Calculated properties

| Crystal | Symmetry | Method | Remark | Net moment [μB/formula unit] |
|---|---|---|---|---|
| Ba$_2$CaBiO$_6$ | Fm$\bar{3}$m | r2SCAN meta-GGA | - | 1.0 |
| BaSrPt | R$\bar{3}$m | rev-vdW-DF2 | - | 0.00 |
| Fe2Co2Pt3 | I4mm | DFT-LDA | another spin order may be lower | 10.08 |
| Y5C3P | P63/mmc | r2SCAN meta-GGA | - | 0.00 |
| SrCaV$_2$O$_6$ | Pmc2$_1$ | r2SCAN meta-GGA | the magnetic order is undecided | 2.0 |
| Ce2Br5 | P21/m | HSE06 hybrid DFT | - | 3.00 |
| Cs3MnF7 | P4/mbm | HSEsol | the magnetic order is undecided | 3.00 |
| SrNdAlGeO$_6$ | I$\bar{4}$ | r2SCAN meta-GGA | 4f moments left out | 0.00 |
| Ta2Mo4Co7 | R3m | r2SCAN meta-GGA | another spin order may be lower | 11.56 |
| SrMnNiSi$_2$ | C2 | GGA-PBEsol | another spin order may be lower | 1.17 |
| WFe$_{22}$B$_6$ | F$\bar{4}$3m | r2SCAN meta-GGA | - | 52.06 |
| laihunite (Fe$_3$Si$_2$O$_8$) | - | r2SCAN meta-GGA | - | 0.00 |
| ZnMn2Ti2O8 | Cmce | r2SCAN meta-GGA | another spin order may be lower | 8.00 |
| Pt$_2$FeNi$_2$Si$_2$ | C2/m | r²SCAN+rVV10 | another spin order may be lower | 2.85 |
| α-Y$_2$TiO$_5$ | - | r2SCAN meta-GGA | - | 0.00 |
| arsenic nitride | P6$_3$mc | r²SCAN+rVV10 | - | 0.00 |
| CoCu5Pd3 | Imm2 | DFT-LDA | another spin order may be lower | 2.08 |
| Cs$_3$CoI$_5$ | P6$_3$mc | GGA-PBE | - | 0.00 |
| Pb$_5$MnTi$_4$O$_{15}$ | P4 | r2SCAN meta-GGA | the magnetic order is undecided | 3.0 |
| RuCoNi | Pmm2 | GGA-PBEsol | another spin order may be lower | 1.81 |
| Si$_5$N$_7$ | P$\bar{6}$ | r2SCAN meta-GGA | - | 0.00 |
| CrB-type YGe | - | r2SCAN meta-GGA | - | 0.00 |
| MnPd$_5$P | P4/mmm | TASK | - | 4.67 |
| Pt$_{10}$NiPd | Cm | r2SCAN meta-GGA | doubtful; another spin order may be lower | 1.97 |